[r2SCAN+U] LiCo2O4 (I4_1/amd): mass density = 4.96 g cm⁻³, signed distance to the hull of all other phases (positive above) = 6 meV atom⁻¹
[r2SCAN+U] Ba2CoTiO6 (P-3m1): mass density = 5.66 g cm⁻³, signed distance to the hull of all other phases (positive above) = 71 meV atom⁻¹
[r2SCAN+U] VOF (vanadium(III) oxyfluoride) (Pmn2_1): mass density = 4.33 g cm⁻³, signed distance to the hull of all other phases (positive above) = 8 meV atom⁻¹; vs lab value: VOF (rutile, P42/mnm): density = 4.41 g/cm³ (X-ray density, X-ray cell)
[r2SCAN+rVV10] Ba2ScGaTe5 (Cmc21): mass density = 5.54 g cm⁻³, signed distance to the hull of all other phases (positive above) = 6 meV atom⁻¹, cohesive energy (E_coh) = 4.16 eV/atom
[PBE] MgPt3H (Pm-3m): mass density = 15.48 g cm⁻³, signed distance to the hull of all other phases (positive above) = 62 meV atom⁻¹, cohesive energy (E_coh) = 4.48 eV/atom, total density of states (TDOS) at EF = 0.69 per eV per atom
[r2SCAN+rVV10] Cs3LiAg2Te3 (Amm2): mass density = 5.05 g cm⁻³, signed distance to the hull of all other phases (positive above) = 20 meV atom⁻¹, cohesive energy (E_coh) = 2.90 eV/atom
[PBE] Fe3Pt (Pm-3n): mass density = 11.39 g cm⁻³, signed distance to the hull of all other phases (positive above) = 24 meV atom⁻¹, cohesive energy (E_coh) = 5.16 eV/atom, total density of states (TDOS) at EF = 0.98 per eV per atom
[r2SCAN+rVV10] Na3AlF6 (P21/c): mass density = 3.07 g cm⁻³, signed distance to the hull of all other phases (positive above) = -34 meV atom⁻¹, cohesive energy (E_coh) = 4.68 eV/atom; vs lab value: density = 2.9 g/cm³ (cryolite, monoclinic)
[PBE] KSrBi (P4/nmm): mass density = 3.97 g cm⁻³, signed distance to the hull of all other phases (positive above) = -4 meV atom⁻¹, cohesive energy (E_coh) = 2.35 eV/atom
[r2SCAN] BaSrHfTiO6 (P4mm): mass density = 6.81 g cm⁻³, signed distance to the hull of all other phases (positive above) = 38 meV atom⁻¹, cohesive energy (E_coh) = 6.71 eV/atom
[r2SCAN] Ir2Pt5B (P-6m2): mass density = 20.31 g cm⁻³, cohesive energy (E_coh) = 6.17 eV/atom, total density of states (TDOS) at EF = 1.26 per eV per atom
[r2SCAN+U] NaScV3O5 (Pmc2_1): mass density = 4.65 g cm⁻³, signed distance to the hull of all other phases (positive above) = 44 meV atom⁻¹